DFT results

* NaLiLa2S4 (Imma): r2SCAN meta-GGA minimum lanthanum–sulfur bond distance d_min 2.88 Å, minimum lithium–sulfur bond distance d_min 2.93 Å, minimum sodium–sulfur bond distance d_min 2.96 Å
* In₃Ni₂La₂ (C2/m): r2SCAN meta-GGA minimum nickel–indium bond distance d_min 2.65 Å, minimum lanthanum–nickel bond distance d_min 3.05 Å